V2SiP (space group Pmn21) was studied in r²SCAN, where its theoretical density equals 4.96 g/cm3, its E_compound − E_competing phases equals 193 meV/atom, its cohesive energy (E_coh) equals 4.91 eV atom⁻¹ and its electronic density of states at the Fermi level N(EF) equals 0.50 per eV per atom.
MnPa2O6 (space group #136) was studied in r²SCAN+U, where its theoretical density equals 7.76 g/cm3 and its E_compound − E_competing phases equals -24 meV/atom.